First-principles data

Compound, Space group, Theory, Energy above hull (E_hull) [meV atom⁻¹], Cohesive energy of the solid [eV per atom], DOS at the Fermi level [per eV per atom], Bare electronic specific heat coefficient γ [mJ/(mol K²)], Calculated density [g/cm^3]
cubic AgZnMn4Se8, F-43m, r2SCAN, 16, 3.36, 0.31, 10.1, 5.55